GGA-PBE predicts that cubic zinc sulphide has a cell volume V (8 atoms) of 161.3 Å³.
B3LYP predicts that rubidium titanyl phosphate (space group Pna2$_1$) has a cell volume V (64 atoms) of 915.8 Å³.
r²SCAN gives LiGeReO$_6$ (space group P312) a cell volume V (9 atoms) of 99.99 Å³.
r²SCAN predicts that Fe$_3$CoNi$_2$ (space group P$\bar{3}$m1) has a cell volume V (Z = 1) of 68.58 Å³ and a volume per atom of 11.43 Å³.
r²SCAN predicts that CdHgZn$_2$Te$_4$ (space group P$\bar{4}$2m) has a cell volume V of 254.5 Å³, a number of atoms in the cell of 8 and a volume per atom of 31.81 Å³.
HSE predicts that Cd3Hg2S4Se (space group I-4m2) has a cell volume V of 526.9 Å³ and a number of atoms in the cell of 20.
GGA-PBEsol predicts that InGaAs$_2$ (space group R3m) has a cell volume V (hexagonal axes) of 610.1 Å³, a number of formula units Z of 6 and a volume per atom of 25.42 Å³.
GGA-PBEsol predicts that PbSi$_3$C$_4$ (space group P3m1) has a cell volume V (8 atoms) of 96.85 Å³.
GGA-PBEsol gives KFeSe$_2$ (space group C2/c) a cell volume V of 410.0 Å³ and a number of atoms in the cell of 16.
r2SCAN+U predicts that LaV$_3$O$_6$ (space group P2$_1$/c) has a cell volume V (80 atoms) of 926.4 Å³.
rVV10 predicts that SnPbSSe (space group Pmc2$_1$) has a cell volume V of 223.8 Å³ and a number of atoms in the cell of 8.
BEEF-vdW predicts that SrMgInZn (space group R3m) has a cell volume V (hexagonal axes) of 344.9 Å³ and a number of formula units Z of 3.
r²SCAN gives RuIn$_3$ (space group P4$_2$/mnm) a cell volume V of 359.8 Å³, a number of atoms in the cell of 16 and a volume per atom of 22.49 Å³.
mBEEF predicts that Y4CGa2 (space group I4/mmm) has a cell volume V (14 atoms) of 336.8 Å³.
r²SCAN predicts that IrAu$_3$Be$_2$ (space group P4/mmm) has a cell volume V of 82.20 Å³ and a number of formula units Z of 1.
r²SCAN gives Li$_2$LaI$_3$ (space group R$\bar{3}$m) a cell volume V (hexagonal axes) of 521.5 Å³ and a number of formula units Z of 3.
GGA-PBEsol predicts that In$_2$B$_3$N$_5$ (space group I$\bar{4}$m2) has a cell volume V (20 atoms) of 179.8 Å³ and a volume per atom of 8.992 Å³.
r²SCAN predicts that Y$_2$Pd$_2$In (space group P4/mbm) has a cell volume V of 219.9 Å³ and a number of formula units Z of 2.
r²SCAN gives Mg$_{14}$MnZn (space group Amm2) a cell volume V (32 atoms) of 682.2 Å³ and a volume per atom of 21.32 Å³.
CHGNet 0.3.0 (machine-learned potential) gives iron monoantimonide (space group P6$_3$/mmc) a cell volume V of 70.60 Å³ and a number of formula units Z of 2.
HSE gives Hf$_2$O (space group P$\bar{3}$m1) a cell volume V of 45.22 Å³, a number of formula units Z of 1 and a volume per atom of 15.07 Å³.
r2SCAN+rVV10 gives K$_4$IrGaSn$_9$ (space group I4mm) a cell volume V of 1061 Å³ and a number of formula units Z of 2.
GGA-PBE gives HfMoCN (space group R3m) a cell volume V (hexagonal axes) of 134.3 Å³ and a number of formula units Z of 3.
r²SCAN predicts that L12 scandium trialuminide (space group Pm$\bar{3}$m) has a cell volume V (Z = 1) of 68.32 Å³ and a volume per atom of 17.08 Å³.
r²SCAN gives rock-salt zirconium mononitride a cell volume V of 96.54 Å³ and a number of atoms in the cell of 8.
r2SCAN+rVV10 predicts that TlLaIn$_4$I$_8$ (space group I$\bar{4}$) has a cell volume V of 1072 Å³ and a number of formula units Z of 2.
MACE-MPA-0 (machine-learned potential) predicts that MgCdSe2 (space group I-42d) has a cell volume V of 457.3 Å³, a number of formula units Z of 4 and a volume per atom of 28.58 Å³.
GFN1-xTB (tight binding) predicts that platinum has a cell volume V (4 atoms) of 69.17 Å³.
HSE predicts that HfCu2Zn (space group P4/mmm) has a cell volume V of 60.36 Å³ and a number of formula units Z of 1.
r²SCAN predicts that CsRbZn$_2$As$_2$ (space group P$\bar{3}$m1) has a cell volume V of 177.4 Å³ and a number of atoms in the cell of 6.
PET-OMat-S (machine-learned potential) gives stannous tungstate (space group I4$_1$md) a cell volume V of 299.4 Å³ and a number of atoms in the cell of 24.
r²SCAN gives Sr$_2$IrIn$_2$As$_3$ (space group P$\bar{6}$m2) a cell volume V (8 atoms) of 211.7 Å³.